Within DFT-r2SCAN, the 193Ir Mössbauer spectrum of LaIr2Sn4 (Pnma) is found to have an average isomer shift relative to Ir metal of -0.41 mm/s.
Within DFT-r2SCAN, 193Ir Mössbauer spectroscopy of TiNb$_{3}$Ir$_{4}$ (P4/mmm, no. 123) is found to have an average isomer shift relative to Ir metal of 1.16 mm/s.